First-principles data

Calculations on orthorhombic CrAlCa2O5 (space group Ima2, No. 46) with r2SCAN+U yield a splitting between the top valence band and the next same-spin band of 0.43 eV.